First-principles data

Rb2Mo(O2)4 (rubidium tetraperoxomolybdate(VI)) in P2_1/c, no. 14 by r²SCAN => mean Bader basin volume (Rb) 25.9 Å³, mean Bader basin volume (Mo) 8.5 Å³, mean Bader basin volume (O) 14.6 Å³
V2NiGa in Immm, no. 71 by r²SCAN => mean Bader basin volume (V) 11.2 Å³, mean Bader basin volume (Ni) 14.3 Å³, mean Bader basin volume (Ga) 14.6 Å³
Li3GdAs2 in P-3m1, no. 164 by r²SCAN => mean Bader basin volume (Li) 3.6 Å³, mean Bader basin volume (Gd) 18.4 Å³, mean Bader basin volume (As) 38.7 Å³
kurnakovite (MgB3O3(OH)5·5H2O) by r2SCAN+rVV10 => mean Bader basin volume (Mg) 4.6 Å³, mean Bader basin volume (H) 1.7 Å³, mean Bader basin volume (B) 1.3 Å³, mean Bader basin volume (O) 15.7 Å³
Ce2Pd2Cd in P4/mbm, no. 127 by r²SCAN => mean Bader basin volume (Ce) 21.7 Å³, mean Bader basin volume (Pd) 24.5 Å³, mean Bader basin volume (Cd) 26.9 Å³
MgZn3S4 in Pm, no. 6 by r²SCAN => mean Bader basin volume (Mg) 6.2 Å³, mean Bader basin volume (Zn) 13.3 Å³, mean Bader basin volume (S) 29.2 Å³
V4GeC2P in P-6m2, no. 187 by r²SCAN => mean Bader basin volume (V) 8.6 Å³, mean Bader basin volume (Ge) 18.6 Å³, mean Bader basin volume (C) 10.9 Å³, mean Bader basin volume (P) 16.3 Å³
La2NICl2 in C2/m, no. 12 by r2SCAN+rVV10 => mean Bader basin volume (La) 21.1 Å³, mean Bader basin volume (N) 18.8 Å³, mean Bader basin volume (I) 47.8 Å³, mean Bader basin volume (Cl) 29.1 Å³
Cs2Rb2V2O7 in C2/m, no. 12 by r²SCAN => mean Bader basin volume (Cs) 34.0 Å³, mean Bader basin volume (Rb) 26.0 Å³, mean Bader basin volume (V) 7.7 Å³, mean Bader basin volume (O) 18.5 Å³
Sr3NiZn3 in C2/m, no. 12 by r²SCAN => mean Bader basin volume (Sr) 23.0 Å³, mean Bader basin volume (Ni) 23.5 Å³, mean Bader basin volume (Zn) 31.6 Å³
LiCdAsS4 in I-4, no. 82 by r2SCAN+rVV10 => mean Bader basin volume (Li) 3.6 Å³, mean Bader basin volume (Cd) 19.9 Å³, mean Bader basin volume (As) 14.3 Å³, mean Bader basin volume (S) 32.4 Å³
TlNiCl3 in P6_3/mmc, no. 194 by r2SCAN+U => mean Bader basin volume (Tl) 31.2 Å³, mean Bader basin volume (Ni) 9.9 Å³, mean Bader basin volume (Cl) 26.6 Å³
Ac2Rh2I in P-6m2 by r2SCAN+rVV10 => mean Bader basin volume (Ac) 28.7 Å³, mean Bader basin volume (Rh) 23.9 Å³, mean Bader basin volume (I) 47.2 Å³
TaPt6Zn in P4/mmm, no. 123 by r²SCAN => mean Bader basin volume (Ta) 11.4 Å³, mean Bader basin volume (Pt) 16.6 Å³, mean Bader basin volume (Zn) 10.3 Å³
Mn2TaAl in Fm-3m, no. 225 by r²SCAN => mean Bader basin volume (Mn) 14.8 Å³, mean Bader basin volume (Ta) 17.0 Å³, mean Bader basin volume (Al) 11.4 Å³
Sr2Ni3Sn2 in Pmma, no. 51 by r²SCAN => mean Bader basin volume (Sr) 21.0 Å³, mean Bader basin volume (Ni) 17.5 Å³, mean Bader basin volume (Sn) 31.8 Å³
HAsTeO5 in P2_1/c, no. 14 by r2SCAN+rVV10 => mean Bader basin volume (H) 1.6 Å³, mean Bader basin volume (As) 7.7 Å³, mean Bader basin volume (Te) 15.6 Å³, mean Bader basin volume (O) 14.9 Å³
elpasolite Cs2KCrF6 by r2SCAN+U => mean Bader basin volume (Cs) 33.3 Å³, mean Bader basin volume (K) 17.9 Å³, mean Bader basin volume (Cr) 7.5 Å³, mean Bader basin volume (F) 15.0 Å³
C3H3N3O2 in P2_1/c, no. 14 by r2SCAN+rVV10 => mean Bader basin volume (C) 8.4 Å³, mean Bader basin volume (H) 3.9 Å³, mean Bader basin volume (O) 15.9 Å³, mean Bader basin volume (N) 11.6 Å³
slaked lime-II by r²SCAN => mean Bader basin volume (Ca) 11.7 Å³, mean Bader basin volume (O) 15.6 Å³, mean Bader basin volume (H) 2.2 Å³
Sr4Au in Pm-3m, no. 221 by r²SCAN => mean Bader basin volume (Sr) 43.8 Å³, mean Bader basin volume (Au) 64.3 Å³
C4H9CaCl2N3O11 in P-1, no. 2 by r2SCAN+rVV10 => mean Bader basin volume (Ca) 11.8 Å³, mean Bader basin volume (C) 8.0 Å³, mean Bader basin volume (O) 16.1 Å³, mean Bader basin volume (N) 15.3 Å³, mean Bader basin volume (H) 3.0 Å³, mean Bader basin volume (Cl) 5.4 Å³
AgNb3O8 in Cm, no. 8 by r²SCAN => mean Bader basin volume (Ag) 22.8 Å³, mean Bader basin volume (Nb) 9.7 Å³, mean Bader basin volume (O) 15.0 Å³
Ba3Sr3AgIn2 in P-62m, no. 189 by r²SCAN => mean Bader basin volume (Ba) 36.7 Å³, mean Bader basin volume (Sr) 27.9 Å³, mean Bader basin volume (Ag) 51.7 Å³, mean Bader basin volume (In) 66.3 Å³